Computed values

MgAg2Sn (P4/mmm), 119Sn Mössbauer spectrum by r2SCAN -> isomer shift against CaSnO3 or SnO2 (Sn) 2.42 mm/s, quadrupole splitting (Sn) 1.03 mm/s, field gradient Vzz (Sn) -12.4 ×10²¹ V/m², field gradient's asymmetry (Sn) 0.00
C6H24F6N2O2Sn (C2/m, monoclinic), tin-119 Mössbauer spectra by r2SCAN+rVV10 -> isomer shift against CaSnO3 or SnO2 (Sn) -0.26 mm/s, quadrupole splitting (Sn) 0.26 mm/s, field gradient Vzz (Sn) -3.12 ×10²¹ V/m², field gradient's asymmetry (Sn) 0.05
cesium strontium tin bromide (Cs2SrSnBr6) (P4/mmm, tetragonal), tin-119 Mössbauer spectra by r2SCAN+rVV10 -> isomer shift against CaSnO3 or SnO2 (Sn) 4.11 mm/s, quadrupole splitting (Sn) -0.14 mm/s, field gradient Vzz (Sn) 1.68 ×10²¹ V/m², field gradient's asymmetry (Sn) 0.00
cerium manganese tin oxide (CeMn2SnO6) (R3, rhombohedral), tin-119 Mössbauer spectra by r2SCAN -> isomer shift against CaSnO3 or SnO2 (Sn) 0.19 mm/s, quadrupole splitting (Sn) -0.14 mm/s, field gradient Vzz (Sn) 1.64 ×10²¹ V/m², field gradient's asymmetry (Sn) 0.00
plutonium tin chloride (PuSnCl5) (P2_1/m, monoclinic), tin-119 Mössbauer spectra by r2SCAN+rVV10 -> isomer shift against CaSnO3 or SnO2 (Sn) 4.27 mm/s, quadrupole splitting (Sn) -0.52 mm/s, field gradient Vzz (Sn) 5.53 ×10²¹ V/m², field gradient's asymmetry (Sn) 0.91
rubidium tin sulfide (Rb2SnS3) (C2/m, monoclinic), tin-119 Mössbauer spectra by r2SCAN+rVV10 -> isomer shift against CaSnO3 or SnO2 (Sn) 1.29 mm/s, quadrupole splitting (Sn) 1.32 mm/s, field gradient Vzz (Sn) -14.2 ×10²¹ V/m², field gradient's asymmetry (Sn) 0.88